ZrPtBa2O6 in Fm-3m, no. 225, antisite Pt on the Zr sublattice (Pt_Zr), under the most favorable growth conditions for the defect; r2SCAN with HSE06 band edges (remark: further charges may be stable); formation energy with Fermi level at valence band top (charge 0): 2.36 eV; formation energy with Fermi level at valence band top (charge -1): 4.34 eV; formation energy with Fermi level at valence band top (charge -2): 6.40 eV; formation energy with Fermi level at valence band top (charge -3): 9.11 eV
Bi2O2(SO4) in C2/c, interstitial Li, in the growth that favours it most; r2SCAN with HSE06 band edges (remark: further charges may be stable); formation energy with Fermi level at valence band top (charge +1): -0.81 eV
Y(BH4)3 in Fm-3c, Hf on Y's site, in equilibrium with the phases into which the crystal would decompose; r2SCAN with HSE06 band edges; formation energy with Fermi level at valence band top (charge +1): -0.84 eV; formation energy with Fermi level at valence band top (charge 0): 3.85 eV; formation energy with Fermi level at valence band top (charge -1): 10.06 eV
Mo3MgS4 in P-1, no. 2, Br at the S position (Br_S), most favourable growth environment for this defect, position 2i, (x, y, z) = (0.21, 0.67, 0.2); r2SCAN with HSE06 band edges; formation energy with Fermi level at valence band top (charge +1): 0.56 eV; formation energy with Fermi level at valence band top (charge 0): 2.42 eV; formation energy with Fermi level at valence band top (charge -1): 4.35 eV
MoTeO6 in R-3, no. 148, antisite Mo on the Te sublattice (Mo_Te), host decomposition products as atomic reservoirs; r2SCAN with HSE06 band edges; formation energy with Fermi level at valence band top (charge +3): -3.80 eV
Ba3P2Se8 in P21/c, no. 14, Sr at the Ba position (Sr_Ba), Wyck. 4e, frac. coords 0.42 0.52 0.33, defect's lowest-energy growth limit; r2SCAN+rVV10 with HSE06 band edges; formation energy with Fermi level at valence band top (charge +1): 0.32 eV; formation energy with Fermi level at valence band top (charge 0): 0.38 eV
Cd2SnGeP4 in I-4, Ge on Sn's site, in the growth that favours it most; r2SCAN with HSE06 band edges; formation energy with Fermi level at valence band top (charge +2): 0.86 eV; formation energy with Fermi level at valence band top (charge 0): 0.06 eV; formation energy with Fermi level at valence band top (charge -1): 2.25 eV
Hf2ON2 in P1, no. 1, Tb at the Hf position (Tb_Hf), 1a site at x = 0.3, y = 0.04, z = 0.75, growth conditions giving the lowest defect formation energy; r2SCAN with HSE06 band edges (remark: further charges may be stable); formation energy with Fermi level at valence band top (charge 0): 2.53 eV; formation energy with Fermi level at valence band top (charge -1): 2.94 eV
Sc2Te3 in Fddd, no. 70, H interstitial (H_i), under the most favorable growth conditions for the defect; r2SCAN+rVV10 with HSE06 band edges; formation energy with Fermi level at valence band top (charge +1): 1.47 eV; formation energy with Fermi level at valence band top (charge -1): 2.09 eV
SiC2N4 in Pn-3m, no. 224, H interstitial (H_i), under the most favorable growth conditions for the defect; r2SCAN with HSE06 band edges (remark: The perfect crystal gains by a distortion that a defect or a carrier set off in another calculation, so it is probably unstable at 0 K, and these numbers are for the undistorted form); formation energy with Fermi level at valence band top (charge +1): -0.63 eV; formation energy with Fermi level at valence band top (charge 0): 1.90 eV; formation energy with Fermi level at valence band top (charge -1): 4.53 eV
CuBO2 in I-42d, no. 122, Cl at the O position (Cl_O), under the most favorable growth conditions for the defect; r2SCAN with HSE06 band edges; formation energy with Fermi level at valence band top (charge +1): 2.18 eV; formation energy with Fermi level at valence band top (charge 0): 5.02 eV
Ag3PSe4 in Pmn21, Br on Se's site, site 2a at 0 0.81 0.07, in the growth that favours it most; r2SCAN with HSE06 band edges; formation energy with Fermi level at valence band top (charge +1): 0.75 eV; formation energy with Fermi level at valence band top (charge 0): 1.36 eV; formation energy with Fermi level at valence band top (charge -1): 2.06 eV
sulvanite-type TaCu3S4, H interstitial (H_i), under the most favorable growth conditions for the defect; r2SCAN with HSE06 band edges; formation energy with Fermi level at valence band top (charge +1): 0.77 eV; formation energy with Fermi level at valence band top (charge 0): 2.19 eV; formation energy with Fermi level at valence band top (charge -1): 3.96 eV
Hf3Y4O12 in P-1, no. 2, Mg at the Y position (Mg_Y), most favourable growth environment for this defect, position 2i, (x, y, z) = (0.11, 0.13, 0.4); r2SCAN with HSE06 band edges; formation energy with Fermi level at valence band top (charge +1): 1.05 eV; formation energy with Fermi level at valence band top (charge 0): 1.87 eV; formation energy with Fermi level at valence band top (charge -1): 3.17 eV
anti-bixbyite Mg3P2, Mg self-interstitial (Mg_i), under the most favorable growth conditions for the defect; r2SCAN with HSE06 band edges (remark: further charges may be stable); formation energy with Fermi level at valence band top (charge +2): -2.84 eV; formation energy with Fermi level at valence band top (charge +1): -0.76 eV; formation energy with Fermi level at valence band top (charge 0): 1.45 eV
ordered Cd0.75Zn0.25S in P-43m, no. 215, S self-interstitial (S_i), under the most favorable growth conditions for the defect; r2SCAN with HSE06 band edges; formation energy with Fermi level at valence band top (charge +4): 1.88 eV; formation energy with Fermi level at valence band top (charge +3): 1.23 eV; formation energy with Fermi level at valence band top (charge +2): 0.92 eV; formation energy with Fermi level at valence band top (charge +1): 0.96 eV; formation energy with Fermi level at valence band top (charge 0): 1.57 eV; formation energy with Fermi level at valence band top (charge -1): 4.36 eV
CdCuAgSiTe4 in I-4, no. 82, antisite Ag on the Cd sublattice (Ag_Cd), under the most favorable growth conditions for the defect; r2SCAN+rVV10 with HSE06 band edges; formation energy with Fermi level at valence band top (charge 0): 0.42 eV; formation energy with Fermi level at valence band top (charge -1): 0.46 eV
NbTa3Li4O12 in R3, no. 146, Eu at the Li position (Eu_Li), 3a site at x = 0, y = 0, z = 0, growth conditions giving the lowest defect formation energy; r2SCAN with HSE06 band edges (remark: further charges may be stable); formation energy with Fermi level at valence band top (charge +3): -6.54 eV; formation energy with Fermi level at valence band top (charge +2): -5.79 eV; formation energy with Fermi level at valence band top (charge +1): -2.45 eV
TiGeO4 in Cmmm, Al on Ge's site, in the growth that favours it most; r2SCAN with HSE06 band edges (remark: further charges may be stable); formation energy with Fermi level at valence band top (charge 0): 1.63 eV; formation energy with Fermi level at valence band top (charge -1): 1.94 eV
Sr2PO3N in Pnma, no. 62, Li at the Sr position (Li_Sr), 4c site at fractional coordinates (0.16, 0.25, 0.58), growth optimized for forming this defect; r2SCAN with HSE06 band edges (remark: further charges may be stable); formation energy with Fermi level at valence band top (charge 0): 2.46 eV; formation energy with Fermi level at valence band top (charge -1): 3.74 eV
Bi5RbTe8 in C2/m, no. 12, missing Bi atom (V_Bi), most favourable growth environment for this defect, position 4i, (x, y, z) = (0.2, 0, 0.85); r2SCAN+rVV10 with HSE06 band edges (remark: further charges may be stable); formation energy with Fermi level at valence band top (charge +3): 0.33 eV; formation energy with Fermi level at valence band top (charge +2): 0.56 eV; formation energy with Fermi level at valence band top (charge +1): 0.63 eV; formation energy with Fermi level at valence band top (charge 0): 1.39 eV; formation energy with Fermi level at valence band top (charge -1): 1.52 eV; formation energy with Fermi level at valence band top (charge -3): 2.50 eV
HgGa4P4Se in R3m, Si on Ga's site, site 3a at 0 0 0.8, in the growth that favours it most; r2SCAN with HSE06 band edges; formation energy with Fermi level at valence band top (charge +1): -0.32 eV; formation energy with Fermi level at valence band top (charge 0): 1.30 eV; formation energy with Fermi level at valence band top (charge -1): 3.35 eV
Mg3Rb4H10 in Cmce, no. 64, Rb self-interstitial (Rb_i), host decomposition products as atomic reservoirs; r2SCAN with HSE06 band edges (remark: further charges may be stable); formation energy with Fermi level at valence band top (charge +1): -1.29 eV
Al2Ge2O7 in C2/c, Dy on Al's site, in the growth that favours it most; r2SCAN with HSE06 band edges (remark: further charges may be stable); formation energy with Fermi level at valence band top (charge 0): 1.95 eV